At the AM05 level, rock-salt InTe shows a volume of the unit cell of 238.8 Å³, a number of formula units Z of 4 and a volume per atom of 29.85 Å³. At the vdW-DF-cx level, Pb₅SnTe₆ (space group P-3m1, #164) shows a conventional cell volume (Z = 1) of 401.0 Å³. At the GGA-PBE level, Ga₄P₃N (space group P-43m, #215) shows a conventional cell volume (Z = 1) of 146.4 Å³. At the r²SCAN level, Ga₃AlAs₂Sb₂ (space group P3m1, #156) shows a cell volume (8 atoms) of 206.2 Å³ and a volume per atom of 25.77 Å³. According to GGA-PBEsol, Re₃Ru₅ (space group Pmm2, #25) has a volume of the unit cell (8 atoms) of 110.3 Å³. At the r2SCAN+rVV10 level, K₂NiBr₆ (space group P4/mnc, #128) shows a unit cell volume (18 atoms) of 501.5 Å³ and a volume per atom of 27.86 Å³. At the AM05 level, Heusler Rh₂CuSn (space group Fm-3m, #225) shows a volume of the unit cell (Z = 4) of 229.0 Å³. At the GFN1-xTB (tight binding) level, Ga₄AlAs₅ (space group I-4, #82) shows a cell volume V (20 atoms) of 470.6 Å³. At the MACE-MPA-0 (machine-learned potential) level, Cu₃Ni₃Sb₂ (space group Fmmm, #69) shows a unit-cell volume (Z = 4) of 440.6 Å³. At the r2SCAN+U level, Zn₄FeO₅ (space group Aem2, #39) shows a unit cell volume (40 atoms) of 496.0 Å³. According to r²SCAN, V₃B₄ (space group Immm, #71) has a unit cell volume of 118.2 Å³, a number of atoms in the cell of 14 and a volume per atom of 8.440 Å³. At the GGA-PBEsol level, In₂PAs (space group P3m1, #156) shows a cell volume V of 321.4 Å³ and a number of atoms in the cell of 12.